Computed values

r2SCAN meta-GGA run on Cu₂W₅V₃ [P4/nmm] finished: V/N = 14.2 Å^3/atom
r2SCAN meta-GGA run on CaNa₃Si₈ [P4̄m2] finished: ratio of the second-largest to the largest principal plasma energy = 1, fraction of incident solar radiation absorbed by a flat surface = 44 %, −ε′/ε″ (633 nm) = 0.02, optical reflectance for 633 nm light = 48 %, polarization-dependent reflectance difference (633 nm) = 8 points
r2SCAN meta-GGA run on Pd2OF2 [I41/amd] finished: static dielectric constant = 6.2
r²SCAN + spin-orbit coupling run on ZrHfGe₂O₈ [I4̄m2], holes finished: S (900 K, doping 1e+18 cm⁻³) = 858 μV K⁻¹, S (900 K, doping 1e+19 cm⁻³) = 660 μV K⁻¹, S (900 K, doping 1e+20 cm⁻³) = 462 μV K⁻¹, S (900 K, doping 1e+21 cm⁻³) = 266 μV K⁻¹